According to r2SCAN, Mg$_{2}$RhAg$_{2}$ (space group Cmmm) has a Rh 4d orbital occupancy per atom of 8.9, a DOS-weighted average of E − E$_{F}$ over occupied Rh 4d states of -2.08 eV, an Ag 4d orbital occupancy per atom of 9.9 and a DOS-weighted average of E − E$_{F}$ over occupied Ag 4d states of -4.99 eV.